formula & space group & theory & result \\
\hline
Zr3SiO8 & P2/m & rigid-ion Morse (force field) & unit cell volume (Z = 1) 139.9 Å³ \\
Sn3N4 & P31c & DFT (PBE) & unit cell volume (28 atoms) 487.4 Å³ \\
NaZn4SnAs2 & P-6m2 & r2SCAN meta-GGA & unit cell volume 169.9 Å³; number of formula units Z 1 \\
Zr8LiPdAg2 & I4/mmm & HSE12 & unit cell volume 501.2 Å³; number of atoms in the cell 24; volume per atom 20.88 Å³ \\